First-principles data

| formula | symmetry | functional | conventional cell volume (Z = 4) [Å³] |
|---|---|---|---|
| C10H4F3NO2S | P21/c | r²SCAN+D3(BJ) | 917.7 |